First-principles data

Compound & Symmetry & Method & Remark & Result \\
\hline
scandium sesquitelluride (Sc2Te3) & Fddd, no. 70 & vdW-DF2 & - & cell volume V (80 atoms) 2628 Å³ \\
copper(II) hexafluorozirconate (CuZrF6) & I4/mmm, no. 139 & r2SCAN+U & - & cell volume 259.8 Å³; number of atoms in the cell 16 \\
wurtz-stannite CZSiS & - & BEEF-vdW & - & cell volume V 300.2 Å³; number of atoms in the cell 16; volume per atom 18.76 Å³ \\
w-BN & P63mc & GFN1-xTB (tight binding) & - & unit cell volume (4 atoms) 23.63 Å³; volume per atom 5.907 Å³ \\
rhombohedral ZnIn2S4 & R3m & MACE-MPA-0+D3(BJ) (machine-learned potential) & - & unit-cell volume (hexagonal axes, Z = 3) 476.3 Å³ \\
Y4RuCu3 & P4/mmm, no. 123 & DFT-r2SCAN & - & unit-cell volume 163.8 Å³; number of atoms in the cell 8 \\
CoNiSn8 & C222, no. 21 & SevenNet-l3i5 (machine-learned potential) & - & conventional cell volume (20 atoms) 459.6 Å³ \\
TaVCN & P-6m2, no. 187 & DFT-PBEsol & - & unit cell volume 45.91 Å³; number of atoms in the cell 4; volume per atom 11.48 Å³ \\
NbWTiC3 & Amm2, no. 38 & HISS & - & conventional cell volume 128.6 Å³; number of atoms in the cell 12; volume per atom 10.71 Å³ \\
MgAgAs-type ErPdSb & - & BEEF-vdW & - & volume of the unit cell (Z = 4) 287.3 Å³ \\
Cd2HgS3 & P3m1 & DFT-PBE & - & volume of the unit cell (Z = 2) 316.8 Å³ \\
PbBF4I & F-43m, no. 216 & PET-MAD-S 1.6 (machine-learned potential) & - & unit cell volume (28 atoms) 481.4 Å³ \\
strontium tin oxide (SrSnO3) & Cmcm, no. 63 & SevenNet-l3i5 (machine-learned potential) & - & unit-cell volume 275.8 Å³; number of formula units Z 4 \\
palladium monogermanide (PdGe) & P63/mmc, no. 194 & vdW-DF-C09 & doubtful: it relaxed to a cell whose proportions differ from the given one's by over 8% & unit cell volume 67.68 Å³; number of atoms in the cell 4; volume per atom 16.92 Å³ \\
ScFePt2 & C2/m, no. 12 & HISS & - & unit cell volume 125.2 Å³; number of atoms in the cell 8 \\
ZnHg3V4O14 & C2, no. 5 & DFT-r2SCAN & - & unit cell volume 619.3 Å³; number of formula units Z 2; volume per atom 14.08 Å³ \\